Calculated properties

r²SCAN gives Ga<sub>2</sub>MnS<sub>4</sub> (P-42m) (600 K) a κ<sub>ph</sub> ∥ a of 8.0 W/(m K), a κ<sub>lat</sub> (b axis) of 8.0 W/(m K) and a κ<sub>ph</sub> ∥ c of 4.2 W/(m K).
r²SCAN gives MnPt4Cu3 (I4/mmm) a rigidity modulus of 74.0 GPa, an elastic modulus (E) of 198 GPa, a Poisson's ratio of 0.34, a calculated density of 15.5 g/cm3, an inverse volume compressibility of 203 GPa and a universal elastic anisotropy index of 0.86.
r²SCAN+SOC gives AlV<sub>4</sub>C<sub>2</sub> (Cmcm) an electronic density of states near the Fermi level (within about 0.4 eV) of 0.593 states/eV per atom.
r²SCAN predicts that ordered Zr<sub>0.8</sub>Ti<sub>0.2</sub>Fe (P4/mmm) has an unscreened plasma frequency of 5.15 eV, a √⟨v_F²⟩ of 4.43 ×10⁵ m/s, a λ × ρ<sub>0</sub> of 9.14 ×10⁻¹⁶ Ω m², a smallest principal plasma frequency of 4.40 eV, a largest principal plasma frequency of 5.49 eV and a ρ<sub>0λ</sub> along the best axis of 7.95 ×10⁻¹⁶ Ω m².
MS2 predicts that Al<sub>2</sub>ScLaO<sub>6</sub> (P4/mmm) (SL with (m, n) = (1, 1)) has a hole eff. mass (directional harmonic avg.) of 0.856 m_e.
In experiments on Na2Se2 (P63/mmc), the density is 3.35 g/cm³ (Li2O2 type). r²SCAN+rVV10 gives Na<sub>2</sub>Se<sub>2</sub> (P6<sub>3</sub>/mmc) a rigidity modulus of 14.1 GPa, an elastic modulus (E) of 35.9 GPa, a Poisson's ratio of 0.27, a calculated density of 3.43 g/cm3, an inverse volume compressibility of 26.4 GPa and a universal elastic anisotropy index of 0.30.
r²SCAN+rVV10 predicts that YCeK<sub>2</sub>Se<sub>4</sub> (P2/m) has an elastic tensor component C<sub>11</sub> of 80.8 GPa, an elastic tensor component C<sub>12</sub> of 22.0 GPa, an elastic tensor component C<sub>13</sub> of 23.2 GPa, an elastic tensor component C<sub>22</sub> of 79.9 GPa, an elastic tensor component C<sub>23</sub> of 23.4 GPa and an elastic tensor component C<sub>33</sub> of 59.6 GPa.
r²SCAN+rVV10 with HSE06 band edges gives a tellurium dopant on an antimony site (Te<sub>Sb</sub>) in Sb<sub>2</sub>Se<sub>3</sub> (C2/m) (4i site, fractional coordinates 0.3, 0, 0.86, growth regime where this defect forms most readily) (remark: further charges may be stable) a charge-state +1 formation energy (E<sub>F</sub> at the VB maximum) of -0.01 eV and a charge-state -1 formation energy (E<sub>F</sub> at the VB maximum) of 1.49 eV.
GGA-PBEsol gives V<sub>4</sub>WC<sub>5</sub> (P-6m2) a bulk modulus K of 321 GPa.
r²SCAN with HSE06's shift gives a-Hf–Ba–Al–O (24.1 at.% Hf, 6.6 at.% Ba, 5.8 at.% Al and 63.5 at.% O) (remark: a learned potential made the glass) a theoretical Tauc band gap of 5.549 eV and a RI at 633 nm of 1.961.
r²SCAN predicts that GaBN<sub>2</sub> (Pm) has a calculated density of 4.42 g/cm3 and a cohesive energy of the solid of 5.35 eV/atom.
SevenNet-0 (machine-learned potential) gives ScTi2PtN (I4/mcm) (remark: without LO-TO splitting) a highest phonon wavenumber at q = 0 (without LO–TO splitting) of 412 cm⁻¹.
r²SCAN+rVV10 gives the (130) facet of Be<sub>4</sub>CdTe<sub>5</sub> (I-4) a specific surface energy of 0.61 J m⁻².
r²SCAN+rVV10 predicts that cubic ZnSe<sub>2</sub>(100)/tetragonal CdZnTe<sub>2</sub>(001) [zincblende (100)] has an ideal work of separation of 0.50 J m⁻², a minimum atom–atom distance between film and substrate of 2.57 Å and an interface dipole Δ of -0.10 eV.
r²SCAN gives Ba3Rh2O7 (I4/mmm) a bare conduction-electron plasma energy E<sub>p</sub> of 2.91 eV, a lowest bare plasma energy over all polarisations of 0.12 eV, a solar-weighted absorptance of an optically thick sample of 69 %, a luminous transmittance of a 10 nm thick film of 59 %, a hyperbolic bandwidth of 0.35 eV and a ⟨ε<sub>2</sub>^inter⟩ (800–2500 nm) of 3.7.
GGA-PBEsol predicts that MoIrGeSi (P4mm) has an electronic density of states near the Fermi level (within about 0.2 eV) of 0.572 states/eV per atom, a ⟨v<sub>F</sub>⟩ of 4.880 10⁵ m/s, a G<sub>Hill</sub> of 51.78 GPa, a VRH Young's modulus of 144.8 GPa, a C11 of 293.1 GPa and a C12 of 237.3 GPa.
HSE06 + spin-orbit coupling gives the junction between Zn<sub>0.3125</sub>Cd<sub>0.6875</sub>S<sub>0.375</sub>Se<sub>0.625</sub> and Hg<sub>x</sub>Cd<sub>1−x</sub>S (x = 0.375) grown on InP(001) a conduction-band offset (second layer minus the first layer) of -0.549 eV, a valence-band offset (first layer minus the second layer) of 0.131 eV, a theoretical band gap E<sub>g</sub> of the first layer of 1.787 eV and a theoretical band gap E<sub>g</sub> of the second layer of 1.370 eV.
HSE06 predicts that Al<sub>3</sub>Cu<sub>2</sub>Sc (P6/mmm) (remark: doubtful: it includes the strain energy of another functional's geometry) has a ΔH<sub>f</sub> of -0.37 eV/atom.
r²SCAN+U predicts that Mg30ZnFeO32 (P4/mmm) (at 600 K) has a 50% thermal conductivity accumulation frequency of 70 cm⁻¹ and a 90% thermal conductivity accumulation frequency of 347 cm⁻¹.
optB88-vdW gives Ni<sub>3</sub>Co<sub>3</sub>NbTa (Amm2) (remark: doubtful: it includes the strain energy of another functional's geometry) a ΔH<sub>f</sub> of -0.30 eV/atom.
HSE06 + spin-orbit coupling predicts that p-type transport in TaO<sub>2</sub> (I4<sub>1</sub>/a) has a 600 K Seebeck coefficient when doped to 1e+18 carriers per cubic centimeter of 770 uV/K, a 600 K Seebeck coefficient when doped to 1e+19 carriers per cubic centimeter of 573 uV/K, a 600 K Seebeck coefficient when doped to 1e+20 carriers per cubic centimeter of 375 uV/K and a 600 K Seebeck coefficient when doped to 1e+21 carriers per cubic centimeter of 179 uV/K.
r²SCAN+rVV10 shifted to the HSE06 gap predicts that ordered Rb<sub>0.5</sub>Na<sub>0.5</sub>TlI<sub>2</sub> (P2/m) has a RI (long-wavelength limit) of 2.05, an electronic dielectric constant of 4.19, a real part of the complex refractive index at 589 nm of 2.14, an optical anisotropy Δn in the long-wavelength limit of 0.015, a birefringence Δn at 589 nm of 0.018 and an Abbe's number of 15.
the RPA on formation and cohesion (on r²SCAN's orbitals) gives NaLi2In6 (Immm) (remark: from fcc In) a ΔE<sub>f</sub>^RPA of -0.17 eV/atom.
r²SCAN+U gives TlBiNiMnO6 (P-1) a magnetic moment of 0.50 μB/atom.
HSE06 with spin-orbit coupling gives YAl<sub>3</sub>B<sub>3</sub>O<sub>12</sub>H<sub>3</sub> (R3) a difference between the direct and fundamental band gaps (HSE06+SOC) of 0.09 eV and a decrease in the HSE06 bandgap on including SOC of 0.00 eV.
r²SCAN gives Lu2Sc3S6 (C2/m) a Fermi-level DOS projected onto Lu 5d orbitals (per eV per Lu atom) of 0.50, a Fermi-level DOS projected onto Lu 4f orbitals (per eV per Lu atom) of 0.003, a Fermi-level DOS projected onto Sc 3d orbitals (per eV per Sc atom) of 0.97 and a Fermi-level DOS projected onto S 3p orbitals (per eV per S atom) of 0.067.
r²SCAN predicts that ZnCa<sub>2</sub>N (Cmcm) has an elastic tensor component C<sub>44</sub> of 3.6 GPa, an elastic tensor component C<sub>55</sub> of 28.6 GPa and an elastic tensor component C<sub>66</sub> of 27.4 GPa.
r²SCAN+rVV10 gives GaInZnTeS<sub>3</sub> (P1) a bulk modulus K of 44 GPa.
r²SCAN+U predicts that Cr<sub>2</sub>PdAg<sub>2</sub>O<sub>6</sub> (C2/m) has a largest magnetic moment from the spin density integrated over an atomic sphere of 2.39 μB.
r²SCAN predicts that an iron dopant on a silicon site (Fe<sub>Si</sub>) in Mg<sub>2</sub>SiO<sub>4</sub> (P-3m1) (substitution level 1/6) has an energy of substitution of 6.15 eV.
r²SCAN gives Ga<sub>4</sub>Ni<sub>2</sub>Ca<sub>3</sub> (C2/m) a C<sub>abs</sub>/V of a small sphere in water (400–700 nm) of 24 μm²/μm³ and a C<sub>abs</sub>/V of a small sphere in water (700–1350 nm) of 6.1 μm²/μm³.
r²SCAN gives Ta<sub>4</sub>Zr<sub>3</sub> (I4/mmm) an imaginary part of the interband dielectric function at 3 eV of 13 and an imaginary part of the interband dielectric function at 5 eV of 16.